Computed values

Au2CuZn (I4/mmm)
functional: DFT (r2SCAN)
density: 14.5 g/cm³